Simulation summary

| formula | symmetry | system | method | remark | result |
|---|---|---|---|---|---|
| Ta2MoZn | P4/mmm | neutral Zn-on-Ta antisite, 32-atom cell | optB88-vdW | - | D(E) averaged from about 0.4 eV below to about 0.4 eV above E_F 0.605 states/eV per atom |
| Sc2FeAgC | No. 123 | - | r²SCAN | - | plasma frequency ω_p 3.05 eV; rms electron group velocity at E_F 4.15 ×10⁵ m/s; interconnect figure of merit ρλ 23.3 ×10⁻¹⁶ Ω m²; lowest plasma frequency ω_p 2.91 eV; ω_p,max 3.32 eV; ρ × λ (best axis) 20.6 ×10⁻¹⁶ Ω m² |
| SOBr2 | No. 29 | - | r²SCAN+rVV10 shifted to the HSE06 gap | - | index of refraction along a at a wavelength of 589 nm 2.23; refractive index along the b axis at 589 nm 1.88; refractive index along the c axis at 589 nm 2.26 |
| Li3MgHg2 | No. 164 | - | r²SCAN | - | ρλ product along the least favorable axis 16.8 ×10⁻¹⁶ Ω m² |
| GaAlNAs | No. 156 | - | HSE | - | volume 16.5 A^3/atom |
| V2AlC(0001) (P63/mmc) on a CaO(100) (Fm-3m) substrate | - | - | r²SCAN+rVV10 with HSE06 band edges | this method failed a lab check: a barrier's change between two metals on one substrate | n-type SBH 1.69 eV; p-type SBH 3.62 eV |
| TiGeMoS4 | P1 | - | r²SCAN+rVV10 | - | calculated band gap E_g 0.00 eV |
| Y2MgFe2 | No. 65 | - | r²SCAN | - | magnetisation μ_0M 0.42 T; spin polarization at the Fermi level -29 % |
| hexagonal lanthanum(III) oxide | No. 164 | F_O–Si_La pair | r²SCAN | - | E_b (positive if bound) for F_O[+] + Si_La[+] → (F_O–Si_La)[2+] 0.26 eV; E_b (positive if bound) for F_O[+] + Si_La[-] → (F_O–Si_La)[0] 0.43 eV |
| C6H6NNaO3S | No. 14 | - | r²SCAN+rVV10 | - | distance to the convex hull 165 meV/atom; cohesive energy 4.84 eV per atom; density ρ 1.72 g/cm3 |
| Zr2B3 | No. 63 | - | r²SCAN | - | volume 11.6 A^3/atom |
| Sc3CSbN | No. 164 | - | r²SCAN | - | bare Drude plasma energy 4.05 eV; smallest principal value of unscreened ħω_p 0.33 eV; lowest plasmon energy 13.41 eV; localized surface plasmon resonance quality factor −ε_1/ε_2 at 633 nm 0.04; solar energy absorption of an opaque layer 46 %; luminous transmittance of a 10 nm thick film 38 % |
| Cu2CdSnS4(001) (I-42m) with a CaF2(110) (Fm-3m) overlayer | - | - | r²SCAN+rVV10 | - | interface separation energy 0.412 J/m^2; minimum interfacial distance 2.21 Å; interface dipole -0.957 eV |
| Sc2AlB6 | P6/mmm | - | r²SCAN | - | B–B nearest-neighbor distance 1.78 Å; Al–B nearest-neighbor distance 2.47 Å; Sc–B nearest-neighbor distance 2.48 Å |
| LaNi4Pt | No. 65 | - | r²SCAN | - | absorptive part of the interband relative permittivity at 3 eV 13; absorptive part of the interband relative permittivity at 5 eV 7.0 |
| γ-trizinc bis(orthophosphate) | - | - | r²SCAN shifted to the HSE06 gap | - | RI (long-wavelength limit) 1.64; high-frequency dielectric constant 2.70; refractive index at a wavelength of 589 nm 1.66; optical anisotropy Δn in the long-wavelength limit 0.032; Δn at 589 nm 0.033; Abbe number 71 |
| W5RuIr6 | No. 71 | - | r²SCAN | - | perceptual lightness L* 82; CIELAB a* 0.00; CIELAB b* 0.00; metric chroma C*_ab 0.00 |
| Co7Al3 | No. 12 | (101) slab | r²SCAN | - | WF 4.82 eV |
| La2CoZnSb | No. 123 | - | r²SCAN+rVV10 | - | formation energy per atom -0.60 eV per atom |
| RbCuFe2Br8 | No. 12 | - | r²SCAN+U+rVV10 shifted to the HSE06 gap | - | calculated absorption edge offset above E_g 0.04 eV; photon energy at which the direct absorption coefficient reaches 10 μm⁻¹ 1.96 eV; photovoltaic efficiency limit of a 0.5 μm film from direct optical transitions 25.4 % |
| Pb6SiO8 | F-43m | - | HSE | - | calculated band gap E_g 3.13 eV |
| Zn2TeSe | No. 156 | point defect Se_Te, at the chemical potential limit most favorable to the defect | r²SCAN+rVV10 with HSE06 band edges | - | formation energy ΔE_f with the Fermi level at the center of the bandgap -0.08 eV |
| Kr | Fm-3m | at 6 GPa | LDA | - | median optical transition energy E_med 12.05 eV |
| Hf4CuZn | No. 123 | - | r²SCAN | - | Hf 5d partial density of states at the Fermi level per eV per Hf atom 0.59; Cu 3d partial density of states at the Fermi level per eV per Cu atom 0.096; Zn 3d partial density of states at the Fermi level per eV per Zn atom 0.012 |
| Na2SrGdF8 | No. 119 | - | r²SCAN | - | electronic DOS at the Fermi energy 0.63 per eV per atom |
| Cs2SiSe4 | No. 12 | CB electrons | HSE06 + SOC | - | S (900 K, doping 1e+18 cm⁻³) -692 μV/K; S (900 K, doping 1e+19 cm⁻³) -494 μV/K; S (900 K, doping 1e+20 cm⁻³) -295 μV/K; S (900 K, doping 1e+21 cm⁻³) -97 μV/K |
| Sc2WO6 | P321 | - | r²SCAN | signs depend on the cell's orientation | d11 1.7 pC/N; d14 -11.1 pC/N |
| alpha-quartz SiO2 | P3221 | interstitial H | HSE | - | net magnetic moment of the defect with charge +1 0 μ_B; net magnetic moment of the defect with charge -1 0 μ_B |
| C17H14FNO3 | No. 4 | - | r²SCAN+rVV10 | - | m_e* 30.00 m0 |
| BaVO2(AsO4) | P21/c | at 300 K | r²SCAN | - | intragrain lattice thermal conductivity along a for a grain size of 100 nm 0.95 W/(m K); single-grain lattice thermal conductivity κ_l (b axis, 100 nm grain) 1.5 W/(m K); c-axis lattice thermal conductivity of a single 100 nm grain 1.6 W/(m K) |
| Cu3O4 | Cmmm | - | r²SCAN+U | - | site magnetic moment (max.) 0.33 μ_B; magnetisation μ_0M 0.13 T; abs((N_↑ − N_↓)/(N_↑ + N_↓)) at E_F 100 %; ferromagnetic stabilization energy relative to the lowest competing magnetic order 5 meV per magnetic atom |
| BaBi2Sb | No. 123 | - | r²SCAN+rVV10 | - | unsigned quadrupole coupling constant (QCC) of Bi 589 MHz; Bi NQR frequency ν_NQR (highest line) 98.1 MHz; principal EFG component V_zz at the Sb site 30.8 ×10²¹ V/m²; asymmetry parameter η of the Sb EFG tensor 0.00; unsigned quadrupole coupling constant (QCC) of Sb 405 MHz; Sb NQR frequency ν_NQR (highest line) 122 MHz |